With r2SCAN meta-GGA, we obtain for Ni5ZnAl6 [No. 65] a density of states at the Fermi level of 0.29 per eV per atom.

Calculations on Y2Ni4Ga3Sn [No. 115] with r2SCAN meta-GGA yield a density of states at the Fermi level of 0.60 per eV per atom.